B-terminated Ta₂B(001)–RuAl(110) interface
functional: r²SCAN+rVV10
remark: this method failed its lab check
work of separation: 4.76 J/m²
work of adhesion (at most twice the metal's surface energy): 4.76 J/m²
contact angle: 40 degrees

cubic pyrochlore calcium pyroniobate
functional: r²SCAN + spin-orbit coupling
valence split off energy: 0.022 eV
valence spin splitting: 0.00 meV
valence spin splitting coefficient α: 0.00 eV Å
conduction spin splitting: 0.00 meV
conduction spin splitting coefficient α: 0.00 eV Å